First-principles data

Crystal  Space group  Theory  Electronic density of states at the Fermi level N(EF) [per eV per atom]
rhombohedral Sr₃BiO₆  R3̄  r²SCAN  0.63
cubic Rb₄InGe₃Br₁₂  Im3̄m  r²SCAN+rVV10  0.095
Ta7In  Cmmm  r²SCAN  0.71
CaPt4Au  F-43m  r²SCAN  0.94
rhombohedral Hf₄C₃N  R3̄m  r²SCAN  0.14
orthorhombic Hf₃Zr₂Mn  Cmmm  r²SCAN  0.54
Mg2FePt9  P4/mmm  r²SCAN  0.81
hexagonal ScCuGa  P6₃/mmc  r²SCAN  0.45
tetragonal CrNi₂Pt₉  P4/mmm  r²SCAN  1.27
monoclinic Ba₂Mg₂Zn  C2/c  r²SCAN  0.77
orthorhombic CaYGa₂  Amm2  r²SCAN  0.42
monoclinic PdPtZn₄  C2/m  r²SCAN  0.27